Computed values

Task: estimate the PET-MAD-S 1.6 (machine-learned potential) result for VMoP2 [P-3m1, No. 164].
Answer: transverse elastic wave velocity in the polycrystal 4.806 km s⁻¹ and Debye temperature ΘD from the average sound velocity 657.6 K

Task: estimate the r2SCAN+U result for BaV(PO4)2 [P-1, No. 2].
Answer: hole effective mass mh* at 12° to the [1−10] axis 2.3 m0, hole effective mass mh* at 12° to the [011] axis 12 m0 and hole effective mass mh* at 23° to the [11−1] axis 17 m0

Q: What does r2SCAN+rVV10 give for Tl3YU2Te6 [C2/m, No. 12]?
A: The Tl 6s PDOS per atom integrated over occupied states is 1.9, the mean energy of the filled thallium 6s states measured from the valence band edge is -5.46 eV, the Tl 6p PDOS per atom integrated over occupied states is 1.0, the Y 4d PDOS per atom integrated over occupied states is 1.8, the U 6d PDOS per atom integrated over occupied states is 2.1 and the U 5f PDOS per atom integrated over occupied states is 3.2.

Q: What does r²SCAN give for La2AuAs2O [C2/m]?
A: The formation enthalpy is -1.92 eV atom⁻¹.

Q: What does GGA-PBEsol give for Pt2Cu3Ag3 [Fmmm]?
A: The cell volume per atom is 14.3 Å³/atom.

Q: What does r2SCAN+rVV10 give for Ba3InSe4Cl [I4/mcm]?
A: The mh* (ab plane) is 2.1 m0 and the c-axis hole effective mass is 0.73 m0.

Task: estimate the r2SCAN+rVV10 result for I-42d CuInTe2(001) on P4/nmm Bi2OS2(001).
Answer: work of separation per unit area 0.19 J/m^2 and minimum atom–atom distance between film and substrate 3.39 Å

Q: What does r²SCAN give for K2ZnSi2O6 [C2221, No. 20]?
A: The hydrostatic piezoelectric charge coefficient is 0.0 pC/N, the highest piezoelectric charge constant in shear is 6.6 pC/N and the maximum thickness-shear electromechanical coupling coefficient k² is 1.8 %.

Task: estimate the r2SCAN+rVV10 with HSE06 band edges result for a P vacancy in In2AsP [P-4m2, No. 115] (Δμ at the growth limit of lowest defect ΔHf) (remark: further charges may be stable).
Answer: energy of defect formation with the Fermi level at the gap centre 1.74 eV

Task: estimate the r²SCAN result for TaNbPd [P4/nmm].
Answer: cell length a 3.291 Å, unit-cell parameter c 9.389 Å, ρ_calc 12.42 g cm⁻³ and mean nearest-neighbour (NN) spacing 2.748 Å

Task: estimate the r²SCAN result for FeAl2B2 [P4/mbm, No. 127].
Answer: formation enthalpy -0.13 eV atom⁻¹

Q: What does r2SCAN+rVV10 give for NaHfCl14 [P1, No. 1]?
A: The hole effective mass at 6° from the c axis is 11 m0, the hole effective mass mh* at 13° to the [1−10] axis is 21 m0 and the hole effective mass mh* at 24° to the [110] axis is 35 m0.

Task: estimate the r2SCAN+rVV10 result for C14H18Cl2N2O2 [P-1, No. 2].
Answer: N 2p PDOS per atom integrated over occupied states 3.9, mean energy of the filled nitrogen 2p states measured from the valence band edge -8.24 eV, Cl 3p PDOS per atom integrated over occupied states 5.7 and mean energy of the filled chlorine 3p states measured from the valence band edge -1.57 eV

Task: estimate the r²SCAN result for LaPtAl2Ge [I4mm, No. 107].
Answer: D(EF) 0.25 per eV per atom

Q: What does r²SCAN give for Sc6SnSi2Se3 [C2/m, No. 12]?
A: The Fermi-level DOS projected onto Sc 3d orbitals (per eV per Sc atom) is 0.31, the Fermi-level DOS projected onto Sn 5s orbitals (per eV per Sn atom) is 0.001, the Fermi-level DOS projected onto Sn 5p orbitals (per eV per Sn atom) is 0.36, the Fermi-level DOS projected onto Si 3p orbitals (per eV per Si atom) is 0.15 and the Fermi-level DOS projected onto Se 4p orbitals (per eV per Se atom) is 0.044.

Q: What does r²SCAN give for La8RuAu2C [P-1]?
A: The total spin magnetization with SOC is 1.34 μB per formula unit.

Q: What does r2SCAN+U and HSE06 give for NaNiAsO4 [R-3]?
A: The position of the strongest infrared absorption band is 746 cm^-1, the integrated intensity of the strongest infrared absorption band is 1160 km/mol, the total IR intensity is 3062 km/mol and the wavenumber of the highest-lying longitudinal polar phonon is 960 cm^-1.

Q: What does r²SCAN give for a neutral O vacancy in VReO4 [C2/m]?
A: The change in net spin moment caused by a single vacancy is 0.35 μB.

Task: estimate the r²SCAN result for RbSbBrF3 [P-1, No. 2].
Answer: one-dimensional rms displacement of Rb atoms at 0 K 0.056 Å, one-dimensional rms displacement of Sb atoms at 0 K 0.044 Å, one-dimensional rms displacement of Br atoms at 0 K 0.060 Å and one-dimensional rms displacement of F atoms at 0 K 0.074 Å

Experimentally, Ba(BrO3)2·H2O (C2/c) has a density of 3.99 g/cm³ (291 K).
Q: What does r²SCAN give for Ba(BrO3)2·H2O [C2/c, No. 15]?
A: The shear modulus is 13.3 GPa, the elastic modulus is 35.5 GPa, the Poisson's ratio σ is 0.33, the ρ_calc is 3.95 g cm⁻³, the bulk modulus is 33.8 GPa and the universal anisotropy index A^U is 1.7.

Task: estimate the r2SCAN+U result for Tl4CdPu3O12 [Im-3m, No. 229].
Answer: Tl-site Vzz 4.79 ×10²¹ V/m², EFG asymmetry parameter η at the Tl site 0.04, Cd-site Vzz -0.144 ×10²¹ V/m² and EFG asymmetry parameter η at the Cd site 0.00

Q: What does r²SCAN give for InTi5S8 [C2/m, No. 12]?
A: The Fermi-level DOS projected onto In 5s orbitals (per eV per In atom) is 0.024, the Fermi-level DOS projected onto In 5p orbitals (per eV per In atom) is 0.13, the Fermi-level DOS projected onto Ti 3d orbitals (per eV per Ti atom) is 0.94 and the Fermi-level DOS projected onto S 3p orbitals (per eV per S atom) is 0.074.

Q: What does r²SCAN give for Ba3In4Sn7 [C2/m, No. 12]?
A: The Fermi-level DOS projected onto Ba 5d orbitals (per eV per Ba atom) is 0.29, the Fermi-level DOS projected onto In 5s orbitals (per eV per In atom) is 0.11, the Fermi-level DOS projected onto In 5p orbitals (per eV per In atom) is 0.20, the Fermi-level DOS projected onto Sn 5s orbitals (per eV per Sn atom) is 0.070 and the Fermi-level DOS projected onto Sn 5p orbitals (per eV per Sn atom) is 0.32.

Q: What does r2SCAN+rVV10 give for InTiS2 [P3m1, No. 156]?
A: The In-site Vzz is 9.56 ×10²¹ V/m², the EFG asymmetry parameter η at the In site is 0.00, the abs(CQ) for In is 178 MHz, the highest nuclear quadrupole resonance frequency of indium is 29.7 MHz, the Ti-site Vzz is -2.10 ×10²¹ V/m² and the EFG asymmetry parameter η at the Ti site is 0.00.